First-principles data

compound & symmetry & theory & result \\
\hline
Ti-Cu-Ga compound Ti$_2$Cu$_3$Ga$_3$ & Pmmm, No. 47 & DFT-r2SCAN & energy above hull 63 meV/atom; cohesive energy 3.98 eV/atom; states at Fermi level 0.60 per eV per atom; unenhanced Sommerfeld coefficient 11.36 mJ/(mol K²); density 7.36 g/cm³ \\
MgAgP (magnesium silver phosphide) & P4/nmm, No. 129 & PET-OMAD-S (machine-learned potential) & entropy at 298.15 K 104.31 J/(mol K) \\